Calculated properties

PBE gives ScS (P63/mmc) a volume of the conventional unit cell (Z = 2) of 72.36 Å³ and a volume per atom of 18.09 Å³. MACE-MPA-0 (machine-learned potential) gives rhombohedral Mn1 Ni3 Se6 (R-3) a volume of the conventional unit cell (hexagonal axes) of 548.1 Å³ and a number of atoms in the cell of 30. MACE-MPA-0 (machine-learned potential) predicts that tetragonal Ag1 Lu2 O2 (I4/mmm) has a volume of the conventional unit cell of 172.8 Å³ and a number of atoms in the cell of 10. MACE-MPA-0 (machine-learned potential) gives CuAu-ordered Ga2PAs (P-4m2) a volume of the conventional unit cell (4 atoms) of 88.81 Å³. r2SCAN predicts that SnGe4C (Cm) has a volume of the conventional unit cell of 501.2 Å³, a number of atoms in the cell of 24 and a volume per atom of 20.88 Å³. PBEsol predicts that rhombohedral Al1 H6 Pr1 (R-3m) has a volume of the conventional unit cell (hexagonal axes, 24 atoms) of 207.8 Å³. r2SCAN+rVV10 gives L21 Rh2MnAl a volume of the conventional unit cell (Z = 4) of 215.4 Å³. r2SCAN gives orthorhombic Ag1 Cu3 Si4 Zr2 (C222) a volume of the conventional unit cell of 298.9 Å³ and a number of atoms in the cell of 20. r2SCAN+SOC gives VO (R-3m) a volume of the conventional unit cell (hexagonal axes, 6 atoms) of 52.23 Å³ and a volume per atom of 8.704 Å³. r2SCAN predicts that tetragonal Al2 Ni1 Rh1 (P4/mmm) has a volume of the conventional unit cell (Z = 1) of 50.08 Å³. AM05 gives tetragonal Ag2 Br1 Cl3 Na2 (P4/mmm) a volume of the conventional unit cell of 178.3 Å³ and a number of atoms in the cell of 8. PBEsol gives tetragonal Al2 Ir1 Rh1 (P4/mmm) a volume of the conventional unit cell (Z = 1) of 53.01 Å³ and a volume per atom of 13.25 Å³. r2SCAN+rVV10 gives orthorhombic Ru1 Sb2 Y5 (Pnma) a volume of the conventional unit cell of 852.2 Å³ and a number of formula units Z of 4. r2SCAN gives tetragonal Cu8 Ir1 (I4/mmm) a volume of the conventional unit cell (Z = 2) of 213.5 Å³. vdW-DF3-opt2 gives La2AgAuO6 (Pm) a volume of the conventional unit cell (Z = 1) of 150.5 Å³ and a volume per atom of 15.05 Å³. r2SCAN predicts that Ti3Co5B2 (P4/mbm) has a volume of the conventional unit cell (20 atoms) of 216.4 Å³.